DFT results

When BaPb2TeO6 in P2_1/c is calculated with DFT (r2SCAN), the mean Bader basin volume (Ba) is 24.4 Å³, the mean Bader basin volume (Pb) is 23.5 Å³, the mean Bader basin volume (Te) is 8.6 Å³ and the mean Bader basin volume (O) is 14.6 Å³.
We ran DFT (r2SCAN) on AcAl2AmO6 in P4_2/ncm and found that its mean Bader basin volume (Al) is 3.1 Å³, its mean Bader basin volume (Ac) is 18.1 Å³, its mean Bader basin volume (Am) is 16.6 Å³ and its mean Bader basin volume (O) is 11.6 Å³.
When Ba(OH)Cl·4H2O in P-1 is calculated with r2SCAN+rVV10, the mean Bader basin volume (Ba) is 23.6 Å³, the mean Bader basin volume (O) is 17.4 Å³, the mean Bader basin volume (H) is 2.2 Å³ and the mean Bader basin volume (Cl) is 34.5 Å³.
We ran DFT (r2SCAN) on ZrRhIn in Pnma and found that its mean Bader basin volume (Zr) is 15.2 Å³, its mean Bader basin volume (Rh) is 23.1 Å³ and its mean Bader basin volume (In) is 19.7 Å³.
When Cs3LaP2S8 in P2_1 is calculated with r2SCAN+rVV10, the mean Bader basin volume (Cs) is 37.2 Å³, the mean Bader basin volume (La) is 21.0 Å³, the mean Bader basin volume (P) is 9.9 Å³ and the mean Bader basin volume (S) is 31.7 Å³.
We ran r2SCAN+rVV10 on GdSeI in Pmmn and found that its mean Bader basin volume (Gd) is 17.8 Å³, its mean Bader basin volume (Se) is 37.5 Å³ and its mean Bader basin volume (I) is 51.7 Å³.
When Mg2NiIn8 in P4/mmm is calculated with DFT (r2SCAN), the mean Bader basin volume (Mg) is 8.2 Å³, the mean Bader basin volume (Ni) is 16.0 Å³ and the mean Bader basin volume (In) is 27.3 Å³.
We ran r2SCAN+rVV10 on Sn3Se3S in Cmcm and found that its mean Bader basin volume (Sn) is 20.5 Å³, its mean Bader basin volume (Se) is 30.2 Å³ and its mean Bader basin volume (S) is 33.1 Å³.
We ran DFT (r2SCAN) on TlRh(SO4)2 in C2/m and found that its mean Bader basin volume (Tl) is 30.7 Å³, its mean Bader basin volume (Rh) is 11.7 Å³, its mean Bader basin volume (S) is 3.6 Å³ and its mean Bader basin volume (O) is 14.5 Å³.
We ran r2SCAN+rVV10 on SrZrAs2 in R3m and found that its mean Bader basin volume (Sr) is 19.8 Å³, its mean Bader basin volume (Zr) is 14.7 Å³ and its mean Bader basin volume (As) is 32.8 Å³.
When SrIn2 in P6_3/mmc is calculated with DFT (r2SCAN), the mean Bader basin volume (Sr) is 20.9 Å³ and the mean Bader basin volume (In) is 34.3 Å³.
We ran DFT (r2SCAN) on W3MnB3 in Cmcm and found that its mean Bader basin volume (W) is 13.0 Å³, its mean Bader basin volume (Mn) is 9.3 Å³ and its mean Bader basin volume (B) is 8.3 Å³.
We ran DFT (r2SCAN) on PtScTaO6 in P4_2nm and found that its mean Bader basin volume (Pt) is 12.5 Å³, its mean Bader basin volume (Sc) is 8.4 Å³, its mean Bader basin volume (Ta) is 9.1 Å³ and its mean Bader basin volume (O) is 12.4 Å³.
When La6NSe3S2 in C2/m is calculated with r2SCAN+rVV10, the mean Bader basin volume (La) is 22.7 Å³, the mean Bader basin volume (N) is 18.4 Å³, the mean Bader basin volume (Se) is 32.3 Å³ and the mean Bader basin volume (S) is 27.0 Å³.
We ran DFT (r2SCAN) on LiPd2AgH2 in Cmmm and found that its mean Bader basin volume (Li) is 3.5 Å³, its mean Bader basin volume (Pd) is 18.6 Å³, its mean Bader basin volume (Ag) is 17.8 Å³ and its mean Bader basin volume (H) is 3.8 Å³.
When BaF3 in R-3m is calculated with DFT (r2SCAN), the mean Bader basin volume (Ba) is 22.0 Å³ and the mean Bader basin volume (F) is 12.8 Å³.
We ran DFT (r2SCAN) on Ca2Pt4AuGe3 in P-4m2 and found that its mean Bader basin volume (Ca) is 13.4 Å³, its mean Bader basin volume (Pt) is 23.6 Å³, its mean Bader basin volume (Au) is 21.2 Å³ and its mean Bader basin volume (Ge) is 16.1 Å³.
When Sm3Co11B4 in P6/mmm is calculated with DFT (r2SCAN), the mean Bader basin volume (Sm) is 16.1 Å³, the mean Bader basin volume (Co) is 12.2 Å³ and the mean Bader basin volume (B) is 8.4 Å³.
We ran r2SCAN+U on AgNiCo3O8 in C2/m and found that its mean Bader basin volume (Ag) is 18.3 Å³, its mean Bader basin volume (Ni) is 7.5 Å³, its mean Bader basin volume (Co) is 6.8 Å³ and its mean Bader basin volume (O) is 12.5 Å³.
When Cs3Cr2SnCl9 in C2 is calculated with r2SCAN+U+rVV10, the mean Bader basin volume (Cs) is 36.9 Å³, the mean Bader basin volume (Cr) is 11.6 Å³, the mean Bader basin volume (Sn) is 21.0 Å³ and the mean Bader basin volume (Cl) is 30.2 Å³.
We ran DFT (r2SCAN) on CsCu2Se2 in I4/mmm and found that its mean Bader basin volume (Cs) is 34.3 Å³, its mean Bader basin volume (Cu) is 13.7 Å³ and its mean Bader basin volume (Se) is 29.3 Å³.
When Ti2CrIr2AuAl2 in P-4m2 is calculated with DFT (r2SCAN), the mean Bader basin volume (Ti) is 9.2 Å³, the mean Bader basin volume (Cr) is 13.6 Å³, the mean Bader basin volume (Ir) is 25.5 Å³, the mean Bader basin volume (Au) is 20.8 Å³ and the mean Bader basin volume (Al) is 6.2 Å³.
We ran r2SCAN+rVV10 on Cs3I2Cl in P-3m1 and found that its mean Bader basin volume (Cs) is 41.5 Å³, its mean Bader basin volume (I) is 63.1 Å³ and its mean Bader basin volume (Cl) is 41.1 Å³.
We ran DFT (r2SCAN) on Hf2ZrPd9 in P4/mmm and found that its mean Bader basin volume (Hf) is 12.4 Å³, its mean Bader basin volume (Zr) is 12.4 Å³ and its mean Bader basin volume (Pd) is 17.0 Å³.